Task: estimate the r2SCAN result for Li4P2Sr (R-3m).
Answer: conventional cell volume (hexagonal axes) 372.0 Å³ and number of atoms in the cell 21

Task: estimate the r2SCAN result for B2CaO6Ti (C2/c).
Answer: unit cell volume 364.4 Å³, number of atoms in the cell 40 and volume per atom 9.110 Å³

Q: What does r2SCAN give for Li2N8Pd2PtS (C2/m)?
A: The cell volume V (Z = 2) is 298.1 Å³ and the volume per atom is 10.65 Å³.

Task: estimate the r²SCAN+D3(BJ) result for CSe2 (C2/c).
Answer: cell volume V 354.1 Å³ and number of atoms in the cell 12

Task: estimate the rVV10 result for C7H5ClO2 (P21) (remark: doubtful: the cell isn't fully relaxed).
Answer: unit cell volume (30 atoms) 313.2 Å³

Q: What does LDA give for aluminum nitride (AlN) (P63/mmc)?
A: The conventional cell volume is 33.11 Å³ and the number of atoms in the cell is 4.

Q: What does optPBE-vdW give for CuIn4Ir3La2 (P-4m2)?
A: The volume of the conventional unit cell is 225.8 Å³, the number of atoms in the cell is 10 and the volume per atom is 22.58 Å³.

Task: estimate the revPBE result for Li2NaPb (Fm-3m).
Answer: unit cell volume 368.8 Å³ and number of formula units Z 4

Q: What does PBE give for Si4TaTi3 (Fmmm)?
A: The conventional cell volume is 479.3 Å³, the number of formula units Z is 4 and the volume per atom is 14.98 Å³.

Q: What does PBE+SOC give for Cs2CdHgCl6 (Fm-3m)?
A: The unit cell volume is 1229 Å³ and the number of atoms in the cell is 40.

Task: estimate the r2SCAN result for Ba4SnF10 (I4/m).
Answer: cell volume (30 atoms) 570.7 Å³ and volume per atom 19.02 Å³

Q: What does PBE give for Cs3NbO8 (I-42m)?
A: The cell volume V (Z = 2) is 482.3 Å³.

Task: estimate the MS2 result for α-titanium aluminum carbide 312.
Answer: conventional cell volume (Z = 2) 151.3 Å³

Task: estimate the r²SCAN+U result for CuF8Hg2Ni (P-1).
Answer: volume of the conventional unit cell (12 atoms) 157.4 Å³

Q: What does r2SCAN give for MoO5Y2 (P4/m)?
A: The unit cell volume (64 atoms) is 842.2 Å³.

Task: estimate the PET-MAD-S 1.6 (machine-learned potential) result for Al5InN6 (P4/mmm).
Answer: conventional cell volume (Z = 1) 109.9 Å³ and volume per atom 9.158 Å³